Formula  Symmetry  Theory  Result
TiNi6Sn  No. 123  DFT-r2SCAN  Ti 3d electron count per atom (filled states) 2.9; centre of gravity of the occupied Ti 3d states with respect to the Fermi energy -2.72 eV; Ni 3d electron count per atom (filled states) 8.9; centre of gravity of the occupied Ni 3d states with respect to the Fermi energy -1.98 eV; Sn 5s electron count per atom (filled states) 1.5; centre of gravity of the occupied Sn 5s states with respect to the Fermi energy -8.69 eV
Ce2PmSm3N6  No. 12  DFT-r2SCAN  Ce 5d electron count per atom (filled states) 1.7; centre of gravity of the occupied Ce 5d states with respect to the Fermi energy -2.96 eV; Ce 4f electron count per atom (filled states) 1.0; centre of gravity of the occupied Ce 4f states with respect to the Fermi energy -1.14 eV; Pm 5d electron count per atom (filled states) 1.5; centre of gravity of the occupied Pm 5d states with respect to the Fermi energy -2.80 eV
Rb2KHoF6  No. 14  DFT-r2SCAN  F 2p electron count per atom (filled states) 5.7; occupied F 2p band centre relative to the VBM -0.55 eV
RbBa2PtO4  No. 139  DFT-r2SCAN  O 2p electron count per atom (filled states) 5.1; occupied O 2p band centre relative to the VBM -2.68 eV
Fr5NaI6  No. 12  r²SCAN+rVV10  I 5p electron count per atom (filled states) 5.7; occupied I 5p band centre relative to the VBM -0.41 eV
Hf2FeGe  No. 11  DFT-r2SCAN  Ge 4p electron count per atom (filled states) 3.2; centre of gravity of the occupied Ge 4p states with respect to the Fermi energy -3.35 eV
Cs2CuPdO4  No. 38  r²SCAN+U  Cs 5p electron count per atom (filled states) 5.9; centre of gravity of the occupied Cs 5p states with respect to the Fermi energy -7.88 eV; Cu 3d electron count per atom (filled states) 9.0; centre of gravity of the occupied Cu 3d states with respect to the Fermi energy -4.93 eV; Pd 4d electron count per atom (filled states) 8.3; centre of gravity of the occupied Pd 4d states with respect to the Fermi energy -2.72 eV
Li2SrGeO2S2  No. 5  DFT-r2SCAN  S 3p electron count per atom (filled states) 5.0; occupied S 3p band centre relative to the VBM -1.13 eV
C7H4OCl2  No. 4  r²SCAN+rVV10  C 2p electron count per atom (filled states) 2.7; occupied C 2p band centre relative to the VBM -4.88 eV; H 1s electron count per atom (filled states) 0.7; occupied H 1s band centre relative to the VBM -5.77 eV; O 2p electron count per atom (filled states) 4.6; occupied O 2p band centre relative to the VBM -3.33 eV
LaCoB  P4/nmm  r²SCAN+rVV10  La 5d electron count per atom (filled states) 2.2; centre of gravity of the occupied La 5d states with respect to the Fermi energy -1.86 eV; La 4f electron count per atom (filled states) 0.2; centre of gravity of the occupied La 4f states with respect to the Fermi energy -1.65 eV; Co 3d electron count per atom (filled states) 7.8; centre of gravity of the occupied Co 3d states with respect to the Fermi energy -2.27 eV
LaCo2Ga2B  No. 123  DFT-r2SCAN  La 5d electron count per atom (filled states) 2.3; centre of gravity of the occupied La 5d states with respect to the Fermi energy -2.79 eV; La 4f electron count per atom (filled states) 0.2; centre of gravity of the occupied La 4f states with respect to the Fermi energy -1.81 eV; Co 3d electron count per atom (filled states) 7.8; centre of gravity of the occupied Co 3d states with respect to the Fermi energy -2.11 eV
PdAuZnAl  F-43m  DFT-r2SCAN  Pd 4d electron count per atom (filled states) 9.5; centre of gravity of the occupied Pd 4d states with respect to the Fermi energy -3.55 eV; Au 5d electron count per atom (filled states) 9.7; centre of gravity of the occupied Au 5d states with respect to the Fermi energy -5.77 eV; Zn 3d electron count per atom (filled states) 10; centre of gravity of the occupied Zn 3d states with respect to the Fermi energy -7.93 eV
MnNi2ZnN  P4/mmm  DFT-r2SCAN  Mn 3d electron count per atom (filled states) 5.6; centre of gravity of the occupied Mn 3d states with respect to the Fermi energy -3.07 eV; Ni 3d electron count per atom (filled states) 8.8; centre of gravity of the occupied Ni 3d states with respect to the Fermi energy -1.95 eV; Zn 3d electron count per atom (filled states) 10; centre of gravity of the occupied Zn 3d states with respect to the Fermi energy -7.52 eV
Co5Pt  No. 123  DFT-r2SCAN  Co 3d electron count per atom (filled states) 7.7; centre of gravity of the occupied Co 3d states with respect to the Fermi energy -2.95 eV; Pt 5d electron count per atom (filled states) 9.0; centre of gravity of the occupied Pt 5d states with respect to the Fermi energy -4.02 eV
Rb2AgCuCl4  Fddd  r²SCAN+rVV10  Rb 4p electron count per atom (filled states) 6.0; occupied Rb 4p band centre relative to the VBM -10.94 eV; Ag 4d electron count per atom (filled states) 9.9; occupied Ag 4d band centre relative to the VBM -3.24 eV; Cu 3d electron count per atom (filled states) 9.9; occupied Cu 3d band centre relative to the VBM -0.55 eV
TiPd2  No. 71  DFT-r2SCAN  Ti 3d electron count per atom (filled states) 2.7; centre of gravity of the occupied Ti 3d states with respect to the Fermi energy -2.20 eV; Pd 4d electron count per atom (filled states) 9.3; centre of gravity of the occupied Pd 4d states with respect to the Fermi energy -3.29 eV
C26H29NO6  No. 1  r²SCAN+rVV10  N 2p electron count per atom (filled states) 3.1; occupied N 2p band centre relative to the VBM -7.25 eV
CsAgGa2Br8  No. 147  r²SCAN+rVV10  Ga 4p electron count per atom (filled states) 1.6; Br 4p electron count per atom (filled states) 5.4; occupied Br 4p band centre relative to the VBM -1.97 eV
ZrPdCu4  No. 216  DFT-r2SCAN  Zr 4d electron count per atom (filled states) 3.2; centre of gravity of the occupied Zr 4d states with respect to the Fermi energy -2.60 eV; Pd 4d electron count per atom (filled states) 9.3; centre of gravity of the occupied Pd 4d states with respect to the Fermi energy -3.11 eV; Cu 3d electron count per atom (filled states) 9.7; centre of gravity of the occupied Cu 3d states with respect to the Fermi energy -3.23 eV
ErBiW2O9  Pnma  DFT-r2SCAN  Er 5d electron count per atom (filled states) 1.1; occupied Er 5d band centre relative to the VBM -3.52 eV; Bi 6s electron count per atom (filled states) 1.8; occupied Bi 6s band centre relative to the VBM -7.91 eV; Bi 6p electron count per atom (filled states) 1.3; occupied Bi 6p band centre relative to the VBM -3.12 eV
C10H13BrO2  No. 4  r²SCAN+rVV10  C 2p electron count per atom (filled states) 2.8; occupied C 2p band centre relative to the VBM -4.74 eV; H 1s electron count per atom (filled states) 0.7; occupied H 1s band centre relative to the VBM -5.27 eV; O 2p electron count per atom (filled states) 4.5; occupied O 2p band centre relative to the VBM -3.21 eV
CaPt2Al  No. 194  DFT-r2SCAN  Pt 5d electron count per atom (filled states) 9.3; centre of gravity of the occupied Pt 5d states with respect to the Fermi energy -3.23 eV; Al 3p electron count per atom (filled states) 2.2; centre of gravity of the occupied Al 3p states with respect to the Fermi energy -3.72 eV
NdAuIn  No. 189  DFT-r2SCAN  In 5p electron count per atom (filled states) 2.3; centre of gravity of the occupied In 5p states with respect to the Fermi energy -2.53 eV
BaCoGa3  No. 221  DFT-r2SCAN  Ga 4p electron count per atom (filled states) 2.2; centre of gravity of the occupied Ga 4p states with respect to the Fermi energy -3.11 eV